formula & space group & method & result \\
\hline
Al2PSb & No. 166 & PET-OMAD-S (machine-learned potential) & softest optical mode frequency at q = 0 (negative if unstable) 108.8 cm⁻¹; isotropically averaged linear thermal expansion coefficient (TEC) at 300 K 18.11 ppm/K; Grüneisen γ(300 K) 2.147; Cp(300 K) 96.12 J/(mol K); third-law entropy at 298.15 K 130.96 J/(mol K) \\
Y2CoZnC & No. 123 & PBEsol+DMFT & coefficient of the T-linear term in the electronic heat capacity 9.100 mJ/(mol K²) \\
RhPd14Sb & Amm2 & r2SCAN & energy above the ground-state hull 40 meV per atom; cohesive energy (E_coh) 4.17 eV per atom; density of states at the Fermi level 1.20 per eV per atom; γ_bare 45.1 mJ/(mol K²); mass density 11.72 g cm⁻³; formation energy per atom including spin-orbit coupling -0.079 eV per atom \\
MgPd3Au3 & P63/m & r2SCAN & energy above the ground-state hull 41 meV per atom; cohesive energy (E_coh) 3.79 eV per atom; density of states at the Fermi level 0.31 per eV per atom; γ_bare 5.18 mJ/(mol K²); mass density 13.62 g cm⁻³; formation energy per atom including spin-orbit coupling -0.330 eV per atom \\